Calculated properties

formula  space group  theory  volume of the conventional unit cell [Å³]  number of formula units Z  volume per atom [Å³]
TaGaO4  F-43m  MACE-MPA-0+D3(BJ) (machine-learned potential)  612.7  4  25.53